Er2HfS5 in Pnma, No. 62, interstitial hafnium (Hf_i); hybrid DFT (HSE06) (remark: further charges may be stable; 4f levels left out); (+3/+4) thermodynamic transition level above the valence band edge 0.93 eV; (+3/+4) thermodynamic transition level below the conduction band edge 1.14 eV; (+2/+3) thermodynamic transition level above the valence band edge 1.16 eV; (+2/+3) thermodynamic transition level below the conduction band edge 0.92 eV; (+1/+2) thermodynamic transition level above the valence band edge 1.59 eV; (+1/+2) thermodynamic transition level below the conduction band edge 0.49 eV
Hf7ZrO16 in P-1, interstitial Hf; r2SCAN with HSE06 band edges (remark: further charges may be stable); (+3/+4) thermodynamic transition level above the valence band edge 3.28 eV; (+3/+4) thermodynamic transition level below the conduction band edge 2.31 eV; (+2/+3) thermodynamic transition level above the valence band edge 3.85 eV; (+2/+3) thermodynamic transition level below the conduction band edge 1.73 eV; (+1/+2) thermodynamic transition level above the valence band edge 4.22 eV; (+1/+2) thermodynamic transition level below the conduction band edge 1.37 eV